First-principles data

Calculations on ZrSSe (P3m1) with r2SCAN+rVV10 yield a unit cell volume (3 atoms) of 72.80 Å³.
Calculations on Na₂SrZnAs₂ (Pmc2₁) with DFT (r2SCAN) yield a unit cell volume of 281.3 Å³ and a number of atoms in the cell of 12.
With r2SCAN+SOC, we obtain for Pd₅Zn (C2/m) a cell volume V of 175.9 Å³ and a number of formula units Z of 2.
Calculations on lithium niobate (LiNbO₃) (Pnma) with DFT (r2SCAN) yield a volume of the unit cell of 203.4 Å³ and a number of formula units Z of 4.